First-principles data

| Crystal | Functional | Isotropic shear modulus [GPa] | Isotropic Young's modulus [GPa] | Isotropic Poisson's ratio | Elastic constant C11 [GPa] | Elastic constant C12 [GPa] | Elastic constant C13 [GPa] |
|---|---|---|---|---|---|---|---|
| B1 BaS | revTPSS | 25.1 | 63.0 | 0.257 | 97.2 | 16.3 | 16.3 |